Computed values

- TaCrN2 in Imm2: r²SCAN cell volume (Z = 2) 76.38 Å³
- Ag2NiSn in Fm-3m: DFT-LDA cell volume V 255.0 Å³, number of formula units Z 4
- TiGe in P6_3/mmc: r²SCAN cell volume (Z = 2) 85.51 Å³
- K3TiAs2 in Ibam: r²SCAN unit cell volume (Z = 4) 762.2 Å³
- Mn3CoRu5Bi3 in Imm2: MACE-MPA-0 (machine-learned potential) unit cell volume (24 atoms) 379.5 Å³
- MgTl2S4 in R-3m: r2SCAN+D3(BJ) conventional cell volume (hexagonal axes, Z = 3) 516.3 Å³
- Ta3W13SnSb in I4mm: r²SCAN unit cell volume 623.2 Å³, number of formula units Z 2, volume per atom 17.31 Å³
- La2Pd in R-3m: GGA-PBEsol volume of the unit cell (hexagonal axes) 267.0 Å³, number of formula units Z 3
- SrAg4AsSb in R3m: PBE+D4 unit cell volume (hexagonal axes) 457.6 Å³, number of formula units Z 3, volume per atom 21.79 Å³
- CaB2O4 in I422: r²SCAN unit cell volume (14 atoms) 171.4 Å³
- ZrCo6Ge3Si3 in P-6m2: GGA-PBEsol unit cell volume (13 atoms) 159.3 Å³, volume per atom 12.25 Å³
- Ba2TiSiO6 in R-3m: r²SCAN volume of the unit cell (hexagonal axes, Z = 6) 745.8 Å³